Calculated properties

r2SCAN+U predicts that SrNiPdO4 [Imma] has a hole effective mass along the a axis of 0.81 m_e, a m$_h$* along c of 2.0 m_e and a hole mass along the b-axis of 4.3 m_e.
DFT-r2SCAN predicts that EuAuP [P63/mmc] has an abs(m$_{spin}$) on Eu (SOC) of 6.80 μB and a net spin magnetisation including spin-orbit coupling of 6.99 μB per formula unit.